DFT results

1. orthorhombic Li₄KSb₄ in Immm: DFT-PBEsol total spin moment 0.00 μB per formula unit
2. monoclinic Ti₁₆Si₃₁P in C2: DFT (r2SCAN) total spin moment 0.00 μB per formula unit
3. orthorhombic In₂Te₂Se in Imm2: r2SCAN+rVV10 total spin moment 0.00 μB per formula unit
4. hexagonal Fe₃Cr₃Ge₂ in P6̄m2: DFT-PBEsol (remark: another spin order may be lower) total spin moment 5.70 μB per formula unit